At the PET-OMAD-S (machine-learned potential) level, Ti2VPtN (P4/mmm) shows a unit cell volume of 63.66 Å³, a number of formula units Z of 1 and a volume per atom of 12.73 Å³.